Simulation summary

compound, symmetry, method, remark, result
Mg1 Ti1 Zn1, P4/nmm, PBEsol+DMFT, -, Sommerfeld parameter γ 5.487 mJ/(mol K²)
B7 Cr1 Y3, Cmcm, r2SCAN meta-GGA, -, E_hull 0.0 meV per atom; atomization energy per atom 6.02 eV/atom; DOS(E_F) 0.18 per eV per atom; band-structure Sommerfeld coefficient γ_band 4.7 mJ/(mol K²); ρ 5.12 g/cm3
amorphous Si66Al17B17 oxynitride with 54% N, -, r²SCAN+rVV10, a learned potential made the glass, vibrational entropy (300 K) 1.37 k_B per atom; E_ZPE 111 meV per atom
Ba1 Ge2 O5, Cmce, "r²SCAN, harmonic, at constant volume", -, "constant-volume heat capacity at 298 K (r2SCAN, harmonic approximation) 148.8 J/(mol K)"
La8IrSn2, C2/m, r2SCAN meta-GGA, -, E_hull 64 meV per atom; atomization energy per atom 4.65 eV/atom; DOS(E_F) 1.03 per eV per atom; band-structure Sommerfeld coefficient γ_band 26.7 mJ/(mol K²); ρ 7.25 g/cm3; DFT+SOC formation energy -0.551 eV/atom
Cu1 Mn1 Zn6, P4/mmm, r2SCAN meta-GGA, -, E_hull 27 meV per atom; atomization energy per atom 2.06 eV/atom; DOS(E_F) 0.27 per eV per atom; band-structure Sommerfeld coefficient γ_band 5.12 mJ/(mol K²); ρ 7.85 g/cm3
NbVCo, Amm2, r²SCAN+DMFT at 600 K with a fixed double counting, -, magnetic-ion contribution to the states at the poorer edge of the DMFT gap (0 if there is no gap or a wide band sets it) 0.00 %; electronic heat capacity coefficient by DMFT 12.93 mJ/(mol K²)
Ag1 Ba1 In4, Cmcm, r2SCAN meta-GGA, -, E_hull 56 meV per atom; atomization energy per atom 2.79 eV/atom; DOS(E_F) 0.32 per eV per atom; band-structure Sommerfeld coefficient γ_band 4.50 mJ/(mol K²); ρ 7.16 g/cm3
Ba2 O2 Sb2 Zn3, I4/mmm, r2SCAN meta-GGA, -, E_hull 65 meV per atom; atomization energy per atom 3.48 eV/atom; DOS(E_F) 0.03 per eV per atom; band-structure Sommerfeld coefficient γ_band 0.54 mJ/(mol K²); ρ 6.43 g/cm3; DFT+SOC formation energy -1.340 eV/atom
Sr3P14, P21/c, r2SCAN meta-GGA, -, C_V at 50 K 110 J/(mol K); C_V at 100 K 201 J/(mol K); C_V at 200 K 318 J/(mol K); C_V at 298 K 367 J/(mol K); C_V at 600 K 408 J/(mol K); C_V at 1000 K 418 J/(mol K)
Mo1 O6 Rb1 Te1, P312, PBEsol+DMFT, -, Sommerfeld parameter γ 8.208 mJ/(mol K²)
Ge6 Ir7 Sc4, Im3̄m, r2SCAN meta-GGA, -, V(300 K) 16.04 Å³/atom; density at room temperature 11.94 g/cm3; static-lattice bulk modulus 193 GPa; 0 K bulk modulus 190 GPa; 300 K bulk modulus 186 GPa; constant-pressure heat capacity at room temperature 410 J/(mol K)